Calculated properties

alpha-quartz GeO₂ by r2SCAN meta-GGA → binding energy per atom relative to free atoms 4.95 eV per atom; vs experiment: cohesive energy = 4.9094 eV per atom (hexagonal, 0 K)